Simulation summary

At the r²SCAN + SOC level, BaYAgSe2S in Cmcm shows a SOC-induced split-off energy of the valence band of 0.20 eV, a VB spin splitting of 0.00 meV, a valence-band linear Rashba/Dresselhaus spin-splitting coefficient of 0.00 eV Å, a spin-orbit-induced spin splitting in the conduction band of 0.00 meV and a conduction-band spin-splitting constant α of 0.00 eV Å.
At the r²SCAN+U+rVV10 level, RbCoMoCl6 in C2 shows an effective density of states at the valence band edge at 300 K of 9.3e+19 per cm³, a spacing between the uppermost valence band and the next one of like spin of 0.08 eV and a magnitude of the VBM offset between spin channels of 0.62 eV.
At the r2SCAN meta-GGA level, MgRh5Zn6 in Immm shows an unscreened intraband plasma energy of 4.52 eV, a lowest principal unscreened plasma frequency of 4.19 eV, a lowest volume plasmon energy E_p of 13.43 eV, a localized surface plasmon resonance quality factor −ε_1/ε_2 at 633 nm of 0.27, a total solar absorptance of an opaque surface of 41 % and a daylight transmittance of a 10 nm film of 26 %.
According to r²SCAN+U, the (001) facet of CuNiF4 in P21/c (top layer F, then F and CuNi) has a tensile surface stress τ averaged over in-plane directions of 1.0 N/m.
According to DD-RSH-CAM, H_i in Ge3Sb2O9 in P63/m has a trap level E_t − E_v (+/−) of 3.86 eV and a trap depth E_c − E_t (+/−) of 1.99 eV.
According to r²SCAN+rVV10, the orthorhombic LaScO3(001)/orthorhombic SrZrO3(001) interface has a work of separation (WoS) of 3.29 J/m², a shortest nearest-neighbour distance across the interface of 2.08 Å and a dipole-induced potential shift at the interface of 0.0959 eV.
According to r²SCAN+rVV10 and r²SCAN, Zn2Sn2Sb3P in C2 has an α_h of 0.066, a hole-polaron binding energy E_b of 1.8 meV and an average LO phonon energy of 27 meV.
According to r2SCAN meta-GGA, InAl5AsSb5 in P3m1 (at 1.5 GPa) has a minimum optical phonon frequency ω_min at the Γ point (imaginary modes negative) of 31.80 cm⁻¹.
According to r²SCAN+rVV10 shifted to the HSE06 gap, C10H18F6N4Si in P21/c has an energy at which direct absorption first reaches 1 per micrometre of 5.88 eV, a calculated optical absorption onset relative to E_g of 0.06 eV, an energy at which direct absorption first reaches 10 per micrometre of 5.94 eV, a 589 nm absorption coefficient due to k-conserving transitions of 0.00 per μm and a maximum theoretical PV efficiency for a 0.5-micrometer-thick absorber (direct absorption only) of 0.0 %.
According to r²SCAN+rVV10, Ti2NbO6 in P-31m has a Drude plasma frequency for E ∥ a of 1.45 eV, a b-axis plasma frequency of 1.45 eV, an ω_p,c of 2.32 eV and a largest principal plasma frequency of 2.32 eV.
According to SOGGA11, PdNi3Au3In3 in P3m1 (-2.4% biaxial strain in the (0001) plane, other dimensions held) has a calculated band gap of 0.00 eV.
At the r²SCAN+rVV10 level, K3Sm2HoTe6 in C2/m (remark: 4f levels left out) shows a calculated smallest valence-to-conduction band separation at the same k-point of 2.12 eV, a calculated SOC-corrected band gap of 1.22 eV and a calculated direct gap E_g,dir with spin-orbit coupling included of 1.99 eV.
At the r²SCAN+rVV10 level, GaPSe4 in I-4 shows a Ga c-axis RMS displacement at 298 K of 0.111 Å, a Ga RMS displacement ⊥ c at 298 K of 0.111 Å, a P c-axis RMS displacement at 298 K of 0.099 Å, a P RMS displacement ⊥ c at 298 K of 0.103 Å, a Se c-axis RMS displacement at 298 K of 0.130 Å and a Se RMS displacement ⊥ c at 298 K of 0.116 Å.
At the r²SCAN+U level, Sr2FeAs2O6 in C2/m shows a C11 of 150 GPa, a C12 of 43.7 GPa, a C13 of 47.8 GPa, a C22 of 154 GPa, a C23 of 2.2 GPa and a C33 of 96.0 GPa.
According to r²SCAN+rVV10, La8Sb3PTe4 in R-3m has a La 5d PDOS at E_F (states/eV/La atom) of 0.67, a La 4f PDOS at E_F (states/eV/La atom) of 0.11, a Sb 5s PDOS at E_F (states/eV/Sb atom) of 0.002, a Sb 5p PDOS at E_F (states/eV/Sb atom) of 0.079, a P 3p PDOS at E_F (states/eV/P atom) of 0.046 and a Te 5s PDOS at E_F (states/eV/Te atom) of 0.003.
At the HSE06 hybrid DFT level, CaOs2Al3 in P4/mmm shows a minimum optical phonon frequency ω_min at the Γ point (imaginary modes negative) of 79.23 cm⁻¹.
At the r2SCAN meta-GGA level, HfS2 in Fd-3m shows a Pugh's ductility index (B/G) of 1.44, a longitudinal sound velocity of 3.99 km s⁻¹, a transverse sound velocity of 2.39 km s⁻¹, a v_m of 2.65 km s⁻¹, a Debye temperature (Θ_D) of 276 K and a minimum lattice contribution to the thermal conductivity of 0.60 W m-1 K-1.
According to r2SCAN meta-GGA, DyZrP2 in R-3m has a cell volume per atom of 20.3 A^3/atom.
At the r2SCAN meta-GGA level, Zr3Pd2Al in P4/mmm shows an average volume of zirconium atoms by Bader partitioning of 15.8 Å^3, an average volume of palladium atoms by Bader partitioning of 21.4 Å^3 and an average volume of aluminum atoms by Bader partitioning of 20.7 Å^3.
According to r²SCAN+rVV10 with HSE06 band edges, As on Se's site in Ba2TeSe2 in I4/mmm has a luminescence band width at 300 K for capture of an electron by the defect with charge 0 of 0.34 eV.
At the r2SCAN meta-GGA level, La2YGa4 in Immm shows a cell volume per atom of 25.1 A^3/atom.
At the r2SCAN meta-GGA level, the (10-11) surface of YMn6Ge6 in P6/mmm (ending in 2 Ge over 3 Mn) shows a surface energy σ of 1.35 J/m².
According to r2SCAN meta-GGA, MgIn2IrO6 in R3 has a formation energy from the elements of -1.71 eV per atom.
According to r2SCAN meta-GGA, Sr2Ga3Ge in Pmm2 has a formation energy from the elements of -0.64 eV per atom.
According to r²SCAN+rVV10, C26H28CoN6O8 in P-1 has a first-neighbor distance r(H–O) of 0.97 Å, a first-neighbor distance r(N–H) of 1.02 Å, a first-neighbor distance r(H–C) of 1.08 Å, a first-neighbor distance r(N–C) of 1.16 Å, a first-neighbor distance r(C–O) of 1.26 Å and a nearest-neighbour spacing d(C–C) of 1.38 Å.
At the HSE06 hybrid DFT level, the (10-11) surface of Ba2ZnTeO6 in R-3m (ending in half a plane of Te over ZnO2, from the bulk band edges) shows a valence band maximum below the vacuum level of 6.24 eV.
According to r2SCAN meta-GGA, V6FeGe in Pm-3 has a Néel point of 27 K and a mean-field ordering temperature of 36 K.
According to r2SCAN meta-GGA, TiTa2Fe3 in P4/mmm (remark: metallic, and in good metals electrons carry most of the heat) has a Pugh's ductility index (B/G) of 2.03, a longitudinal sound velocity of 5.11 km s⁻¹, a transverse sound velocity of 2.79 km s⁻¹, a v_m of 3.11 km s⁻¹, a Debye temperature (Θ_D) of 384 K and a minimum lattice contribution to the thermal conductivity of 1.0 W m-1 K-1.
According to r2SCAN meta-GGA, La2Rh3CuP4 in P-4m2 has a La 5d orbital occupancy per atom of 2.3, an occupied La 5d band center relative to the Fermi level of -3.11 eV, a La 4f orbital occupancy per atom of 0.2, an occupied La 4f band center relative to the Fermi level of -2.05 eV, a Rh 4d orbital occupancy per atom of 8.3 and an occupied Rh 4d band center relative to the Fermi level of -3.15 eV.
According to r²SCAN + SOC, mobile holes (h⁺) in AgGaAl4S8 in P-42m has a S (900 K, doping 1e+18 cm⁻³) of 753 μV/K, a S (900 K, doping 1e+19 cm⁻³) of 554 μV/K, a S (900 K, doping 1e+20 cm⁻³) of 356 μV/K and a S (900 K, doping 1e+21 cm⁻³) of 159 μV/K.
According to r²SCAN + SOC, NaBeSb in P63/mmc (remark: The undoped crystal's own electrons and holes change the coefficient by 10 μV/K or more up to 10¹⁸ per cm³ at 900 K, and the second set's often at heavier doping and lower temperature too. Those values hang on the gap, and on giving electrons and holes the same relaxation time. r2SCAN usually makes a gap too narrow. HSE06 gives these bands a gap of 1.27 eV) has a thermopower S (undoped, a direction, 600 K) of 366 μV/K, a thermopower S (undoped, a direction, 900 K) of 220 μV/K and an intrinsic Seebeck coefficient along the c axis at 900 K of -737 μV/K.
According to r2SCAN meta-GGA, NaAlP2S6 in Fdd2 has an electron effective mass along the c axis of 0.38 mₑ, a m_e*[100] of 2.2 mₑ and an effective electron mass in the b direction of 3.2 mₑ.